Simulation summary

Calculations on MgZrSb in No. 129 with r²SCAN yield a unit-cell volume of 139.6 Å³, a number of atoms in the cell of 6 and a volume per atom of 23.26 Å³.
Calculations on HfSb in No. 198 with mBEEF yield a unit-cell volume of 170.2 Å³ and a number of atoms in the cell of 8.
With LDA, we obtain for NaBa3N in No. 194 a unit-cell volume of 373.1 Å³ and a number of atoms in the cell of 10.
With HSE06, we obtain for MgZn2Te3 in No. 156 a unit-cell volume (6 atoms) of 182.9 Å³.